First-principles data

compound & symmetry & system & theory & remark & result \\
\hline
Au1 Cr1 S2 & #166 & (01$\bar{1}$2) surface plane, outermost layer S, subsurface AuCr, from the bulk band edges & r2SCAN meta-GGA & - & surface IP 5.77 eV \\
Sc$_2$Zr & C2/m & - & r2SCAN meta-GGA & - & on-site magnetic moment m_Zr -0.05 Bohr magnetons \\
BLa$_2$Pd$_6$ & P$\bar{3}$m1 & - & r2SCAN meta-GGA & - & density of states at the Fermi level 0.23 per eV per atom \\
PaPu$_3$Rb$_3$Se$_8$ & R$\bar{3}$m & - & r2SCAN+rVV10 & - & net magnetic moment μ 1.07 μ_B/atom \\
AsCdGeP & Cc & - & r2SCAN meta-GGA & - & electron band mass 0.07 m₀ \\
amorphous aluminum barium oxide (Al$_{0.53}$Ba$_{0.47}$O$_{1.265}$) & - & - & r2SCAN+rVV10 & a learned potential made the glass & volumetric mass density 4.35 g/cm^3 \\
BiGaSn$_2$ & I$\bar{4}$2d & - & r2SCAN+rVV10, Reuss's bound at 300 K & - & r2SCAN Reuss-averaged bulk modulus at 300 K 42.9 GPa \\
Ca2AuN & R3m & - & LAK & doubtful: it includes the strain energy of another functional's geometry & heat of formation -0.94 eV atom⁻¹ \\
rock-salt potassium fluoride (100)/cubic silicon (100) interface & - & - & r2SCAN+rVV10 & - & shortest interfacial contact distance 2.11 Å; interface dipole barrier -4.28 eV \\
AlNY$_3$ & Pm$\bar{3}$m & - & r2SCAN, Reuss's bound at 300 K & - & r2SCAN Reuss-averaged bulk modulus at 300 K 90.0 GPa \\
CLaNb$_2$Si$_2$ & P4/mmm & - & r2SCAN meta-GGA & - & calculated VBM–CBM gap 0.00 eV \\
Cu4Mo5O17 & P-1 & (1-10) surface, ending in O over Cu, O and 2 O, from the bulk band edges & r2SCAN meta-GGA & - & surface IP 6.05 eV \\
Zn2HfO4 & Pbam & (010) surface, 9.6 Å film & DFT (PBEsol) & - & surface energy 0.45 J/m^2 \\
CeCuGe$_2$Pd & I$\bar{4}$m2 & - & r2SCAN meta-GGA & - & ρλ figure of merit along the worst transport axis 20.2 ×10⁻¹⁶ Ω m² \\
YZr2Ga6 & P6/mmm & - & r2SCAN meta-GGA & - & Ga 4p electron count per atom (filled states) 2.3; occupied Ga 4p band center relative to the Fermi level -3.42 eV \\
Hf2GeSiO8 & C2/m & - & r2SCAN+rVV10 & - & calculated VBM–CBM gap 2.25 eV \\
ReSi$_{16}$Ti$_{15}$ & Cm & dilute Re impurity & r2SCAN meta-GGA & - & dissolution energy of the dopant 0.24 eV; dopant solution enthalpy ΔH$_{sol}$ at the solid solubility limit 1.19 eV; change in supercell volume induced by a single dopant atom -4.2 Å³; binding energy E$_{bind}$ between a dopant atom and a vacancy 0.51 eV \\
CaO$_5$Sn$_2$ & P$\bar{1}$ & - & r2SCAN meta-GGA & - & elastic stiffness C45 12.1 GPa; elastic stiffness C46 7.1 GPa; elastic stiffness C56 6.6 GPa \\
LBO (B$_3$LiO$_5$) & Pna2$_1$ & holes & HSE06 + spin-orbit coupling & - & Seebeck coefficient (1e+18 cm⁻³ doping, 300 K) 695 μV K⁻¹; Seebeck coefficient (1e+19 cm⁻³ doping, 300 K) 497 μV K⁻¹; Seebeck coefficient (1e+20 cm⁻³ doping, 300 K) 301 μV K⁻¹; Seebeck coefficient (1e+21 cm⁻³ doping, 300 K) 119 μV K⁻¹ \\
FHOZn & Pnma & - & r2SCAN meta-GGA & - & electric field gradient (EFG) V$_{zz}$ at fluorine nuclei -5.09 ×10²¹ V/m²; electric field gradient asymmetry η at the fluorine nucleus 0.45 \\
Li$_3$N & Pm$\bar{3}$m & +1% axial strain in the [001] direction & DD-r2SCANH & - & calculated minimum direct band gap 3.115 eV \\
SnSb2Te4 on BiBrTe & - & - & r2SCAN+rVV10 with HSE06 band edges & - & ΔE$_c$ (SnSb$_2$Te$_4$ relative to BiBrTe) 0.0931 eV \\
LiO$_3$Ta & Pnma & F$_{\mathrm{O}}$, Wyck. 4c, x/a = 0.39, y/b = 0.25, z/c = 0.69 & r2SCAN with HSE06 band edges & further charges may be stable & trap level E$_t$ − E$_v$ (+/0) 4.02 eV; trap depth E$_c$ − E$_t$ (+/0) 0.22 eV \\
Ba$_2$O$_6$SeZn & Fm$\bar{3}$m & biaxial ε$_∥$ = +2.4%, (001) plane & B1WC & - & calculated VBM–CBM gap 1.27 eV \\